Computed values

compound & space group & case & theory & remark & result \\
\hline
BPN3H9 & P2_1/c, #14 & - & r2SCAN+rVV10 & - & incompressibility 11 GPa \\
As2SeS2 & P2_1/c, #14 & S on the As site (SAs), 4e (0.05, 0.13, 0.28) & r2SCAN+rVV10 with HSE06 band edges & further charges may be stable & (+/-) level relative to the valence band maximum 0.97 eV; (+/-) level's depth below the conduction band minimum 0.82 eV \\
AgMg3S4 & Pm-3m & - & r²SCAN & - & elastic shear modulus 49.0 GPa; Young's modulus of elasticity 123 GPa; Poisson's ratio ν 0.25; density ρ 3.61 g/cm³; bulk modulus of elasticity 83.3 GPa; A^U 0.01 \\
titanium dioxide (100) (P4_2/mnm) deposited on cubic strontium selenide (100) & - & - & r2SCAN+rVV10 & - & work of separation 0.74 J/m²; shortest film–substrate distance 2.44 Å; interfacial dipole 0.99 eV \\
ScNiSn & P6_3mc, #186 & - & PET-OMat-S (machine-learned potential) & - & softest optical mode frequency at q = 0 (negative if unstable) 100.3 cm-1 \\
La3CuGa3 & C2/m, #12 & - & r²SCAN & - & Vzz(Cu) 5.33 ×10²¹ V/m²; Cu quadrupolar asymmetry parameter ηQ 0.26; unsigned quadrupole coupling constant (QCC) of Cu 28.4 MHz; highest Cu NQR frequency 14.4 MHz \\
Sr2Ag4GaAl3 & P-4m2, #115 & - & r²SCAN & - & electronic DOS at the Fermi energy 0.47 per eV per atom \\
Sc2Ni3Cu & P63/mmc & - & r²SCAN & - & reflectance at a wavelength of 450 nm 60 %; reflectance at a wavelength of 550 nm 63 %; reflectance at a wavelength of 633 nm 69 %; reflectance at a wavelength of 650 nm 69 % \\
Hf2ZrIr & P4/mmm, #123 & - & r²SCAN & - & theoretical band gap 0.00 eV \\
V2C & Pnma & - & r²SCAN & - & avg. Bader charge (V) 0.94 e; avg. Bader charge (C) -1.87 e \\
BaNbF7 & P2_1/m, #11 & - & r²SCAN & without LO-TO splitting & highest Γ-point phonon frequency 637 cm-1 \\
VRuCu2 & P4/mmm, #123 & - & GGA-PBEsol & - & softest optical mode frequency at q = 0 (negative if unstable) 165.5 cm-1 \\
In2HfO5 & P-1, #2 & - & r²SCAN & - & density ρ 7.97 g/cm³; ΔE vs. competing phases 103 meV atom⁻¹; E_coh per atom 5.65 eV per atom \\
SrPd2P2 & I4/mmm, #139 & - & r²SCAN & - & Sr 4d PDOS at EF (states/eV/Sr atom) 0.23; Pd 4d PDOS at EF (states/eV/Pd atom) 0.33; P 3p PDOS at EF (states/eV/P atom) 0.35 \\
CsSc5S8 & C2/m & - & r²SCAN & - & ΔEf -2.17 eV per atom \\
Mg2Rh5AlB2 & P4/mbm, #127 & - & r²SCAN & - & n(Rh 4d) per atom summed over filled states 8.4; normalized first moment of the occupied Rh 4d projected density of states about EF -2.89 eV; n(Al 3p) per atom summed over filled states 2.2; normalized first moment of the occupied Al 3p projected density of states about EF -3.61 eV; n(B 2p) per atom summed over filled states 2.4; normalized first moment of the occupied B 2p projected density of states about EF -4.62 eV \\